First-principles data

| formula | symmetry | system | experiment | method | remark | result |
|---|---|---|---|---|---|---|
| CaCo | R-3m | - | - | r²SCAN+rVV10 | - | interband ε2 at 0.5 eV 30; interband ε2 at 0.75 eV 17; interband ε2 at 1 eV 31; interband ε2 at 1.25 eV 27; interband ε2 at 1.5 eV 13; interband ε2 at 2 eV 11 |
| Zn3(PO4)2·8H2O | C2/m | - | - | r²SCAN+SOC | - | spin splitting of the valence band 0.00 meV; k-linear spin-splitting coefficient of the valence band 0.00 eV Å; CB spin splitting 0.00 meV; conduction-band spin-splitting constant α 0.00 eV Å |
| Ti3SiC2 on 4H-SiC(000-1) | - | - | Ti3SiC2 on SiC (4H): Schottky barrier for holes 0.46 eV (1e+20 carriers per cm³, annealed ohmic contact, Al-implanted p-type (Al concentration given), thermionic field emission fit, contact resistivity vs temperature) | r²SCAN with HSE06 band edges | this method failed its lab check | n-type Schottky barrier height 0.49 eV; p-type Schottky barrier height 2.65 eV |
| LiCuThSe3 | Cmcm | - | - | r²SCAN | - | Cu 3d electron count per atom (filled states) 9.7; centroid of the occupied Cu 3d PDOS (E_VBM = 0) -1.83 eV; Th 6d electron count per atom (filled states) 2.4; Th 5f electron count per atom (filled states) 0.6; centroid of the occupied Th 5f PDOS (E_VBM = 0) -1.41 eV; Se 4p electron count per atom (filled states) 4.7 |
| Ca2Rh5B2Sb | P4/mbm | - | - | r²SCAN | - | mean net atomic charge of Ca from Bader analysis 1.32 e; mean net atomic charge of Rh from Bader analysis -0.52 e; mean net atomic charge of B from Bader analysis -0.11 e; mean net atomic charge of Sb from Bader analysis 0.17 e |
| Sc2InSn | P4/mmm | - | - | r²SCAN | - | Fermi-level density of states 0.59 per eV per atom |
| CdSb-type zinc monoantimonide | - | - | - | r²SCAN+SOC | The undoped crystal's own electrons and holes change the coefficient by 10 μV/K or more up to 10¹⁹ per cm³ at 600 K and up to 10¹⁹ at 900 K, and the second set's often at heavier doping and lower temperature too. Those values, of which some even have their sign reversed, hang on the gap, and on giving electrons and holes the same relaxation time. r2SCAN usually makes a gap too narrow. HSE06 gives these bands a gap of 0.57 eV | undoped a-axis Seebeck coefficient at 300 K -142 μV K⁻¹; undoped a-axis Seebeck coefficient at 600 K -93 μV K⁻¹; undoped a-axis Seebeck coefficient at 900 K -78 μV K⁻¹; intrinsic b-axis thermopower at 300 K -452 μV K⁻¹; intrinsic b-axis thermopower at 600 K -292 μV K⁻¹; intrinsic b-axis thermopower at 900 K -229 μV K⁻¹ |
| Sc2Fe3Co | R-3m | - | - | r²SCAN | - | reflectance (λ = 450 nm) 51 %; reflectance (λ = 550 nm) 57 %; reflectance (λ = 633 nm) 62 %; reflectance (λ = 650 nm) 63 % |
| Hf3Sn | P63/mmc | - | - | r²SCAN | - | shortest Hf–Hf distance 3.11 Å; closest Hf–Sn contact distance 3.12 Å |
| AlSiCN | Pca21 | - | - | r²SCAN | - | net magnetic moment μ 0.00 μ_B/atom |
| Mg2GaNbO6 | R3 | temperature: 300 | - | r²SCAN | - | r2SCAN Boltzmann-transport lattice thermal conductivity κl along the best-conducting direction at 300 K 4.75 W/(m·K); isotope-pure κph at T = 300 K, averaged over directions (BTE, r2SCAN) 4.64 W/(m·K); τ_4ph⁻¹/τ_tot⁻¹ for heat-carrying modes (r2SCAN-BTE, T = 300 K) 12.0 %; Λ at κ_cum/κL = 0.5 (r2SCAN phonon BTE, 300 K) 29.2 nm; lattice thermal conductivity κa at 300 K from r2SCAN BTE calculations 4.75 W/(m·K); lattice contribution to the thermal conductivity along b at 300 K (Boltzmann transport, r2SCAN meta-GGA) 4.75 W/(m·K) |
| Rb3K2TlI6 | C2/m | - | - | r²SCAN+rVV10 | - | energy above the ground-state hull 6 meV per atom; cohesive energy 2.82 eV atom⁻¹; calculated density 3.95 g cm⁻³; formation energy E_f calculated with spin–orbit coupling (SOC) -1.508 eV atom⁻¹ |